Computed values

- rock-salt ScBi [Fm-3m], neutral Bi vacancy, Bi-rich: r2SCAN+rVV10 formation energy 3.20 eV
- intermetallic Nb3Zr2W3 [Immm, No. 71], lattice fixed to that of Nb3V2W3: PET-MAD-S 1.6 (machine-learned potential) bulk modulus 213 GPa
- RbMgCO3F [P-62m, No. 189]: r2SCAN electrons per atom (filled shells, Rb 4p) 6.0, band centre from the valence band top (filled shells, Rb 4p) -9.01 eV, electrons per atom (filled shells, C 2p) 1.4, band centre from the valence band top (filled shells, C 2p) -6.10 eV, electrons per atom (filled shells, O 2p) 4.9, band centre from the valence band top (filled shells, O 2p) -3.28 eV
- Ag5TeSe2 [I4/mmm, No. 139]: r2SCAN+rVV10 reflectance (450 nm) 35 %, reflectance (550 nm) 30 %, reflectance (633 nm) 37 %, reflectance (650 nm) 39 %